First-principles data

compound  space group  method  remark  result
Pb8ZrTi7O24  #221  hybrid DFT (HSE06)  -  unit-cell volume 494.0 Å³; number of formula units Z 1
ThNi2Si  Pmma  DFT (r2SCAN)  -  cell volume V (8 atoms) 133.8 Å³; volume per atom 16.72 Å³
In2NP  P3m1  DFT (LDA)  -  conventional cell volume (4 atoms) 79.11 Å³
cubic LuCu5  -  r2SCAN+SOC  -  conventional cell volume 328.8 Å³; number of formula units Z 4
chiolite (Na5Al3F14)  -  PET-OMat (a learned potential that was trained on PBE), at its own relaxed structure and not DFT's  -  volume of the conventional unit cell (Z = 2) 534.6 Å³
Cs2CuAuO4  #38  DFT-PBEsol  -  unit cell volume 366.4 Å³; number of atoms in the cell 16
Pb4S3Te  #12  DFT (LDA)  -  cell volume V 419.9 Å³; number of atoms in the cell 16
TiIrAl2  #119  DFT-PBEsol  -  conventional cell volume 116.2 Å³; number of atoms in the cell 8
SrCuSeF  #129  PBEsol+D3(BJ)  -  volume of the unit cell (Z = 2) 135.5 Å³
MnTaNbO6  #102  r2SCAN+U  -  cell volume V (18 atoms) 212.6 Å³; volume per atom 11.81 Å³
YTe (yttrium monotelluride)  #194  DFT-PBE  -  unit cell volume (4 atoms) 118.8 Å³; volume per atom 29.69 Å³
HfNbO4  #14  DFT-PBE  -  volume of the unit cell 149.1 Å³; number of formula units Z 2; volume per atom 12.42 Å³
YIr3B2  #191  hybrid DFT (HSE06)  -  cell volume (6 atoms) 79.19 Å³
La4PdPt2  C2/m  DFT (r2SCAN)  -  conventional cell volume (Z = 2) 421.0 Å³; volume per atom 30.07 Å³
LaAlSi  #109  DFT-PBEsol  -  volume of the unit cell 266.8 Å³; number of formula units Z 4
413 MAX phase Ti4AlN3  -  GFN1-xTB (tight binding)  -  conventional cell volume 163.9 Å³; number of atoms in the cell 16
ε-gallium telluride  #187  DFT (LDA)  -  unit cell volume 233.9 Å³; number of formula units Z 4
K2FCl  #123  DFT (LDA)  -  cell volume (4 atoms) 94.31 Å³; volume per atom 23.58 Å³
HgPt3Al8  Pm-3m  OFR2  -  cell volume V (12 atoms) 212.1 Å³; volume per atom 17.68 Å³
gamma-gallium selenide  -  r2SCAN+D4  -  unit cell volume (hexagonal axes) 295.8 Å³; number of atoms in the cell 12
LaAg5In2  #166  DFT (r2SCAN)  -  conventional cell volume (hexagonal axes) 513.4 Å³; number of atoms in the cell 24; volume per atom 21.39 Å³
HgTe  F-43m  Stillinger-Weber (force field)  -  volume of the conventional unit cell (Z = 4) 269.6 Å³
KSbO3-type La3Ir3O11  -  DFT (r2SCAN)  -  conventional cell volume 857.5 Å³; number of formula units Z 4; volume per atom 12.61 Å³
NiPS3 (nickel phosphorus trisulfide)  #12  B3LYP  it relaxed far from the starting structure  unit cell volume (20 atoms) 688.4 Å³; volume per atom 34.42 Å³
SbTeI (antimony telluroiodide)  #12  rVV10  -  unit cell volume (Z = 4) 443.0 Å³
Pb2Si3C4Ge  R3m  rev-vdW-DF2  -  cell volume V (hexagonal axes) 463.6 Å³; number of formula units Z 3
CdZnSn2O6  #146  DFT (LDA)  -  volume of the unit cell (hexagonal axes) 355.0 Å³; number of atoms in the cell 30
LiYBr4  #10  r2SCAN+D3(BJ)  -  volume of the unit cell 174.6 Å³; number of atoms in the cell 6
Ti2CO6  #21  PET-OMAD-S (machine-learned potential)  -  volume of the unit cell 270.8 Å³; number of atoms in the cell 18
TaTiMo2Si4  Pm  DFT-PBEsol  -  cell volume V 114.7 Å³; number of formula units Z 1
SiGe  #51  rSCAN  -  conventional cell volume 85.68 Å³; number of atoms in the cell 4
KSb2(PO4)(SO4)2  #2  DFT (r2SCAN)  -  cell volume 514.1 Å³; number of formula units Z 2